Task: estimate the r2SCAN+rVV10 result for Ti2Co4Al3 (P-3m1).
Answer: unit cell volume 114.2 Å³, number of atoms in the cell 9 and volume per atom 12.69 Å³

Q: What does r2SCAN give for LaYBi (P4/nmm)?
A: The unit cell volume (6 atoms) is 197.3 Å³.

Q: What does mBEEF give for U3Si2C2 (I4/mmm) (remark: doubtful)?
A: The conventional cell volume is 215.4 Å³ and the number of atoms in the cell is 14.

Task: estimate the PBE result for Al3NP2 (P3m1).
Answer: conventional cell volume (Z = 1) 103.1 Å³ and volume per atom 17.18 Å³

Task: estimate the LDA result for YLuTa2O8 (C2).
Answer: unit cell volume 278.6 Å³ and number of atoms in the cell 24

Task: estimate the PET-MAD-S 1.6 (machine-learned potential) result for Sn3Si3C4Ge2 (P3m1).
Answer: volume of the unit cell 196.0 Å³ and number of formula units Z 1

Task: estimate the PBE result for VP2 (P6/mmm).
Answer: unit cell volume 39.48 Å³, number of formula units Z 1 and volume per atom 13.16 Å³

Task: estimate the PET-OMat-S (machine-learned potential) result for MgSc4CdAl2 (R-3m).
Answer: unit cell volume (hexagonal axes) 500.9 Å³ and number of formula units Z 3

Task: estimate the PBEsol result for HfNb3Co8Ru4 (Pm-3m).
Answer: cell volume 209.4 Å³, number of atoms in the cell 16 and volume per atom 13.09 Å³

Q: What does r2SCAN+U give for K2Cu(CO3)2 (Fdd2)?
A: The unit cell volume is 1233 Å³ and the number of atoms in the cell is 88.

Q: What does r2SCAN give for Ca3Cu2Zn2Si4 (Immm)?
A: The conventional cell volume is 413.2 Å³, the number of atoms in the cell is 22 and the volume per atom is 18.78 Å³.

Q: What does vdW-DF3-opt2 give for laitakarite (Bi4Se3)?
A: The cell volume (hexagonal axes) is 639.6 Å³ and the number of atoms in the cell is 21.

Task: estimate the PBEsol result for CoPt4Ni4 (I4/mmm).
Answer: conventional cell volume (18 atoms) 228.7 Å³

Q: What does PBE give for PbZrF6 (Cmcm)?
A: The volume of the unit cell is 835.2 Å³ and the number of formula units Z is 4.

Task: estimate the r2SCAN result for SrZnGa (P-6m2).
Answer: conventional cell volume (Z = 1) 74.70 Å³ and volume per atom 24.90 Å³

Task: estimate the SevenNet-0 (machine-learned potential) result for NbP (I41md).
Answer: conventional cell volume (Z = 4) 129.6 Å³ and volume per atom 16.20 Å³

Q: What does r2SCAN+rVV10 give for NiHfS3 (Pnma)?
A: The unit cell volume (Z = 4) is 371.2 Å³.

Q: What does r2SCAN give for Ca2PaF11 (Ibam)?
A: The unit cell volume is 966.0 Å³ and the number of atoms in the cell is 56.

Task: estimate the LDA result for rock-salt InN.
Answer: volume of the conventional unit cell 100.0 Å³, number of atoms in the cell 8 and volume per atom 12.50 Å³

Task: estimate the LDA result for In2PAs (P3m1).
Answer: cell volume V 104.4 Å³ and number of formula units Z 1

Task: estimate the rev-vdW-DF2 result for SeO2 (I41/amd).
Answer: volume of the conventional unit cell 158.7 Å³, number of atoms in the cell 12 and volume per atom 13.22 Å³

Q: What does r2SCAN+rVV10 give for n = 2 Ruddlesden–Popper Sr3Ti2O7?
A: The cell volume V (24 atoms) is 307.2 Å³ and the volume per atom is 12.80 Å³.

Q: What does rVV10 give for joséite-B (Bi4Te2S)?
A: The conventional cell volume (hexagonal axes) is 713.4 Å³ and the number of atoms in the cell is 21.

Q: What does r2SCAN give for Mn2Co3Si (P-3m1)?
A: The unit cell volume is 66.42 Å³ and the number of formula units Z is 1.

Q: What does LDA give for W2N (I41/amd)?
A: The cell volume V is 141.5 Å³ and the number of atoms in the cell is 12.

Task: estimate the SevenNet-0 (machine-learned potential) result for CsAgF3 perovskite.
Answer: cell volume V 380.7 Å³ and number of atoms in the cell 20

Q: What does r2SCAN give for PtCu6Al7 (P2/m)?
A: The volume of the conventional unit cell (Z = 1) is 184.5 Å³.

Task: estimate the PBE0 result for CsTmCdTe3 (Cmcm).
Answer: volume of the conventional unit cell 909.6 Å³, number of atoms in the cell 24 and volume per atom 37.90 Å³

Q: What does r2SCAN give for K2ScAlF4Cl4 (I4/mmm)?
A: The unit cell volume (24 atoms) is 485.5 Å³.

Task: estimate the PET-MAD-S 1.6 (machine-learned potential) result for LiGe2 (R-3m).
Answer: volume of the unit cell (hexagonal axes, Z = 3) 180.7 Å³

Q: What does r2SCAN+rVV10 give for NbPd2Se3 (P21/m)?
A: The unit cell volume is 251.3 Å³ and the number of atoms in the cell is 12.

Task: estimate the HSE06 result for full-Heusler Co2FeSi.
Answer: cell volume V 177.1 Å³ and number of formula units Z 4